Simulation summary

formula, symmetry, case, theory, result
monoclinic Sc6O3N2, C2/m, -, OFR2, formation energy per atom -2.52 eV atom⁻¹
rhombohedral Mo3W3Pt2, R32, -, r²SCAN, softest optical mode frequency at q = 0 (negative if unstable) 86.34 cm^-1
orthorhombic Pb3MnCl8, C222, -, r²SCAN+U+rVV10, net spin moment 0.42 μB per atom
cubic Cs2KMoF6, Fm-3m, (111) surface plane, r²SCAN+U, surface ionization potential 3.23 eV
monoclinic Ba2Sn4Bi5, C2/m, -, r²SCAN+rVV10, V/N 34.6 Å3/atom
cubic Ba2RuCoO6, Fm-3m, -, r²SCAN, net spin moment 0.69 μB per atom
ScVO2Cl2, Pmm2, -, r²SCAN+rVV10, net spin moment 0.33 μB per atom
orthorhombic HfNbAs2Te2, Imm2, -, r²SCAN, electronic density of states at the Fermi level N(EF) 0.38 per eV per atom